DFT results

Calculations on ScAg3Sb3Se8 in R-3m with r2SCAN yield a width of hyperbolic range of 0.00 eV and a mean interband ε2 from 800 to 2500 nm of 6.2. Calculations on Pd8Pt3Fe in P2/m with PET-OMat-S (machine-learned potential) yield a lowest optical phonon at the zone centre (negative if imaginary) of 56.61 cm⁻¹. Calculations on K vacancy in KLi2AsSe4 in I-42m with r2SCAN+rVV10 with HSE06 band edges (remark: further charges may be stable) yield a transition level above valence band (0/-1) of 0.66 eV and a transition level below conduction band (0/-1) of 1.13 eV. With r2SCAN+rVV10 with HSE06 band edges, we obtain for LaYO3(110)/6H SiC(0001)A, coincidence cell 2 a valence offset (film less substrate) of -1.96 eV and a conduction offset (film less substrate) of 1.49 eV.